r²SCAN gives monoclinic OsRuSb₄ (P2/m) a unit cell volume (Z = 1) of 129.6 Å³ and a volume per atom of 21.60 Å³.
GGA-PBEsol gives Mg3CdS4 (R-3m) a unit cell volume (hexagonal axes) of 432.2 Å³ and a number of atoms in the cell of 24.
r²SCAN+rVV10 gives rhombohedral AsTe₃ (R-3) a unit cell volume (hexagonal axes) of 691.7 Å³, a number of formula units Z of 6 and a volume per atom of 28.82 Å³.
rVV10 predicts that tetragonal NdOI (P4/nmm) has a unit cell volume of 152.7 Å³ and a number of atoms in the cell of 6.